* C15 NaPt2 (Fd-3m, cubic): optB88-vdW conventional cell volume (Z = 8) 438.7 Å³
* PaTiCl6 (C2/m): r2SCAN+U+rVV10 conventional cell volume 432.2 Å³, number of atoms in the cell 16
* monoclinic Ag2CdSnSe4 (P2/m, monoclinic): r2SCAN conventional cell volume 179.4 Å³, number of formula units Z 1
* orthorhombic KYHf2O6 (Amm2, orthorhombic): PBEsol conventional cell volume 271.2 Å³, number of formula units Z 2
* rhombohedral AgAlS2 (R3m, rhombohedral): PET-MAD-S 1.6 (machine-learned potential) conventional cell volume (hexagonal axes, Z = 3) 221.4 Å³
* L21 NbFe2Al: r2SCAN conventional cell volume 204.3 Å³, number of atoms in the cell 16
* cubic Sc4C3 (I-43d, cubic): HSE06 conventional cell volume (Z = 4) 372.7 Å³
* rhombohedral Sc3Pt2 (R-3, rhombohedral): r2SCAN conventional cell volume (hexagonal axes, Z = 9) 908.6 Å³
* Na2ScTiS4 (P2/m): PBEsol conventional cell volume (Z = 1) 149.3 Å³, volume per atom 18.66 Å³
* NiAgCu12Ge2 (Imm2): PBEsol conventional cell volume 385.3 Å³, number of atoms in the cell 32
* monoclinic CsPuF3 (C2/m, monoclinic): r2SCAN conventional cell volume 454.0 Å³, number of atoms in the cell 20, volume per atom 22.70 Å³
* wurtzite InN (P63mc): PET-OMat-S (machine-learned potential) conventional cell volume 64.35 Å³, number of formula units Z 2